- CoPtSe₄ (space group P2/m, No. 10), +1.5% uniaxial strain along [010]: rVV10 density of states within about 0.2 eV of the Fermi level 0.375 states/eV per atom, energy relative to the unstrained cell 1.670 meV/atom, uniaxial stress, positive in tension 1.777 GPa
- BaSr₈As₆ (space group R3̄, No. 148): r2SCAN+rVV10 energy of formation -1.3 eV per atom
- HgIn₄As₅ (space group I4̄, No. 82): r2SCAN bulk modulus 56 GPa
- CsBeCl3 (space group C2/m): r2SCAN+rVV10 vibrational free energy (50 K) 38 meV/atom, vibrational free energy (100 K) 32 meV/atom, vibrational free energy (200 K) 9 meV/atom, vibrational free energy (298 K) -24 meV/atom, vibrational free energy (600 K) -164 meV/atom, vibrational free energy (1000 K) -409 meV/atom